DFT results

* W3Ir2B13 (space group P-6m2): r²SCAN cell volume per atom 8.9 Å3/atom